DFT results

Zr2Sc4Si6O19N2 (C2/m) / r2SCAN meta-GGA / magnetic moment per formula unit 0.00 μB
BaRa3 (Pm-3m) / DFT (PBEsol) / magnetic moment per formula unit 0.00 μB
Mg2CeSi2 (P4/mmm) / DFT (PBEsol) (remark: other calculations of this phase find no net moment) / magnetic moment per formula unit 0.51 μB
Re3RbAs2 (C2/m) / DFT (PBEsol) / magnetic moment per formula unit 0.00 μB
TiMgSb2O8 (Cmm2) / r2SCAN meta-GGA / magnetic moment per formula unit 0.00 μB
VNiSi2O7 (P1) / r2SCAN+U / magnetic moment per formula unit 0.00 μB
CeSeH (P63/mmc) / WC / magnetic moment per formula unit 0.96 μB
gupeiite (Fe3Si) / r2SCAN meta-GGA / magnetic moment per formula unit 6.55 μB
SnRuSc2 (Fm-3m) / r2SCAN meta-GGA / magnetic moment per formula unit 0.00 μB
AlOsRu2ScSi3 (P-1) / r2SCAN meta-GGA / magnetic moment per formula unit 0.00 μB
TlGeAsO6 (P312) / r2SCAN+rVV10 / magnetic moment per formula unit 0.00 μB
Cu2Cs2Cl3Br3 (Cm) / DFT (PBE) (remark: another spin order may be lower) / magnetic moment per formula unit 1.97 μB
InKCs4Te4 (I-4) / r2SCAN+rVV10 / magnetic moment per formula unit 0.00 μB
PaCsAs2 (R-3m) / r2SCAN+rVV10 / magnetic moment per formula unit 0.00 μB
La2Au2InBi (I-42d) / DFT (PBE) / magnetic moment per formula unit 0.00 μB
Mg2Ru3O8 (C2/m) / r2SCAN+U / magnetic moment per formula unit 0.00 μB